First-principles data

PW91 gives cubic Mg$_3$P$_2$ (Pn$\bar{3}$m) a volume of the unit cell (Z = 2) of 217.8 Å³.

HSE predicts that vacancy-ordered double perovskite Rb2TiCl6 (Fm-3m) has a volume of the unit cell of 1042 Å³, a number of atoms in the cell of 36 and a volume per atom of 28.94 Å³.

r2SCAN+U predicts that monoclinic KSr$_2$Ni$_2$O$_6$ (C2) has a volume of the unit cell of 562.8 Å³ and a number of formula units Z of 4.

r²SCAN predicts that trigonal PbBiInSn$_6$Te$_9$ (P3) has a volume of the unit cell of 598.5 Å³ and a number of formula units Z of 1.